- La2ZnAl [P4/mmm]: r²SCAN volume of the conventional unit cell 108.5 Å³, number of formula units Z 1